| Crystal | Space group | Theory | Result |
|---|---|---|---|
| rhombohedral Al4As2Ga3P5 | R3m | PET-OMAD-S (machine-learned potential) | unit cell volume (hexagonal axes, Z = 3) 882.4 Å³ |
| orthorhombic C9CoKNi2ThY3 | Pmn21 | r2SCAN | unit cell volume (34 atoms) 492.7 Å³; volume per atom 14.49 Å³ |